compound; space group; case; functional; result
tetragonal Co4Zn3Sn; I4/mmm; -; GGA-PBEsol; density of states within about 0.2 eV of the Fermi energy 0.677 states/eV per atom
Cu3Au-type Pt3In; -; -; OFR2; "density of states within about 0.2 eV of the Fermi energy 0.742 states/eV per atom; average Fermi velocity 4.038 10⁵ m/s"
tetragonal FePt2Zn; P4/mmm; -; HISS; "density of states within about 0.2 eV of the Fermi energy 0.225 states/eV per atom; electron spin polarization in an energy window around E_F -14.19 %; largest single-site spin moment (m_max) 3.528 μB"
orthorhombic SrMgPtGa2(100) surface; Imm2; 8.7 Å thick; r²SCAN; density of states within about 0.2 eV of the Fermi energy 0.626 states/eV per atom
Pd2In3; P-3m1; +2.4% uniaxial strain along [0001]; GGA-PBEsol; "density of states within about 0.2 eV of the Fermi energy 0.289 states/eV per atom; uniaxial stress (tension positive) 3.144 GPa"
Nb5Cr4Al; P4/mmm; -; HSE; density of states within about 0.2 eV of the Fermi energy 0.553 states/eV per atom
tetragonal Ba2FeTaO6; P4/mmm; keeping the Sr2FeTaO6 lattice; GGA-PBEsol; "density of states within about 0.2 eV of the Fermi energy 0.260 states/eV per atom; electron spin polarization in an energy window around E_F -39.18 %; largest single-site spin moment (m_max) 3.068 μB"
Mn6NiBi2; P-62m; -; HSE; "density of states within about 0.2 eV of the Fermi energy 0.169 states/eV per atom; largest single-site spin moment (m_max) 4.486 μB"
tetragonal Sc5RuAg4; P4/mmm; -; optB86b-vdW; density of states within about 0.2 eV of the Fermi energy 0.824 states/eV per atom
hexagonal La3PdSn3Ge2(10-10) surface; P-62m; 6.6 Å thick; r²SCAN; density of states within about 0.2 eV of the Fermi energy 0.554 states/eV per atom
ZrCuAl2; P4/mmm; -; GGA-PBEsol; "density of states within about 0.2 eV of the Fermi energy 0.394 states/eV per atom; average Fermi velocity 5.447 10⁵ m/s; Voigt–Reuss–Hill shear modulus 77.19 GPa; Hill-averaged Young's modulus 190.6 GPa; elastic stiffness coefficient c11 201.7 GPa; elastic stiffness coefficient c12 79.98 GPa"
orthorhombic GaBAsSb; Pmm2; -; LDA; "density of states within about 0.2 eV of the Fermi energy 0.057 states/eV per atom; Voigt–Reuss–Hill shear modulus 52.38 GPa; Hill-averaged Young's modulus 130.9 GPa; ν (Hill average) 0.250; H_V (empirical estimate) 7.909 GPa; polycrystalline longitudinal elastic wave velocity v_l 5.196 km/s"
orthorhombic TiWB2(010) surface; Pmc21; 4.5 Å thick; r2SCAN+SOC; density of states within about 0.2 eV of the Fermi energy 0.419 states/eV per atom
CoSn; -; (10-10) slab, thickness ≈ 10 Å, Si substituted for the outermost Sn; HSE; "density of states within about 0.2 eV of the Fermi energy 0.277 states/eV per atom; electron spin polarization in an energy window around E_F 22.07 %; largest single-site spin moment (m_max) 1.405 μB"
rhombohedral In2S2Te; R3m; -; rev-vdW-DF2; "density of states within about 0.2 eV of the Fermi energy 0.281 states/eV per atom; Voigt–Reuss–Hill shear modulus 12.01 GPa; Hill-averaged Young's modulus 32.26 GPa; elastic stiffness coefficient c11 65.82 GPa; elastic stiffness coefficient c12 39.93 GPa; elastic stiffness coefficient c13 20.04 GPa"
LaY3Sb2Se2; Pm; -1% biaxial strain in the (100) plane; r²SCAN; "density of states within about 0.2 eV of the Fermi energy 0.397 states/eV per atom; strain energy E_s 1.816 meV per atom; ⟨σ_∥⟩ (tension positive) -1.037 GPa"
tetragonal WFe3Ni4; I4/mmm; -; GGA-PBEsol; "density of states within about 0.2 eV of the Fermi energy 0.966 states/eV per atom; electron spin polarization in an energy window around E_F -26.11 %; largest single-site spin moment (m_max) 2.534 μB"
hexagonal NbMnC; P-62m; -; LDA; density of states within about 0.2 eV of the Fermi energy 0.605 states/eV per atom
tetragonal ZrCoGe2; P4/nmm; -; r²SCAN; "density of states within about 0.2 eV of the Fermi energy 0.444 states/eV per atom; Voigt–Reuss–Hill shear modulus 87.22 GPa; Hill-averaged Young's modulus 216.1 GPa; elastic stiffness coefficient c11 243.8 GPa; elastic stiffness coefficient c12 90.05 GPa; elastic stiffness coefficient c13 97.51 GPa"
tetragonal TaPt4Al5; P4/mmm; -; r²SCAN; density of states within about 0.2 eV of the Fermi energy 0.378 states/eV per atom
orthorhombic MgRuGa; Pmmm; biaxially strained by +0.8% in the (100) plane; GGA-PBEsol; "density of states within about 0.2 eV of the Fermi energy 0.642 states/eV per atom; average Fermi velocity 4.272 10⁵ m/s; strain energy E_s 1.232 meV per atom; ⟨σ_∥⟩ (tension positive) 1.055 GPa"
cubic TiTaW2; F-43m; -; WC; "density of states within about 0.2 eV of the Fermi energy 1.136 states/eV per atom; average Fermi velocity 5.193 10⁵ m/s"
YScAg4; P4/mmm; (110) surface, 10.1 Å film; GGA-PBEsol; density of states within about 0.2 eV of the Fermi energy 0.588 states/eV per atom
tetragonal ZrVSi; P4/nmm; -; HISS+SOC; density of states within about 0.2 eV of the Fermi energy 0.317 states/eV per atom
CrB-type ScGa(100) surface; -; 11.9 Å thick; GGA-PBEsol; density of states within about 0.2 eV of the Fermi energy 0.968 states/eV per atom
tetragonal SrCuIrGe2; I-4m2; -; HSE; density of states within about 0.2 eV of the Fermi energy 0.372 states/eV per atom
Mn2CoSn; F-43m; -2.4% uniaxial strain along [111]; PBEsol+SOC; "density of states within about 0.2 eV of the Fermi energy 1.306 states/eV per atom; largest single-site spin moment (m_max) 3.191 μB; highest atom-resolved orbital moment m_L in absolute value 0.069 μB"
cubic Tl4AsBi3; P-43m; -; r²SCAN; density of states within about 0.2 eV of the Fermi energy 0.201 states/eV per atom
orthorhombic AgInGa; Ima2; keeping the AgInSn lattice; r²SCAN; "density of states within about 0.2 eV of the Fermi energy 0.417 states/eV per atom; ħω_p (directional average) 6.919 eV; ρ × λ (directional average) 11.05 10⁻¹⁶ Ω m²"
Sc4Ru2PdGa; R-3m; (11-20) surface, 11.4 Å film; HSE; density of states within about 0.2 eV of the Fermi energy 0.485 states/eV per atom
tetragonal CoRh2Ni; I-4m2; -; GGA-PBEsol; "density of states within about 0.2 eV of the Fermi energy 1.679 states/eV per atom; average Fermi velocity 2.527 10⁵ m/s; electron spin polarization in an energy window around E_F -8.38 %; Voigt–Reuss–Hill shear modulus 123.2 GPa; Hill-averaged Young's modulus 315.8 GPa; elastic stiffness coefficient c11 336.9 GPa"
orthorhombic PdGe; -; at 2.5 GPa; optPBE-vdW; density of states within about 0.2 eV of the Fermi energy 0.262 states/eV per atom